formula, symmetry, method, result
hexagonal Li13Mg2Si3, P6/mmm, GGA-PBE, conventional cell volume (18 atoms) 284.2 Å³
monoclinic Cd5Se4Te2Zn, Cm, GGA-PBEsol, unit cell volume (24 atoms) 696.8 Å³
Ba3V4(PO4)6, P21, r²SCAN+U, unit-cell volume (74 atoms) 978.3 Å³
InSb-I, -, r²SCAN, volume of the unit cell (Z = 4) 281.8 Å³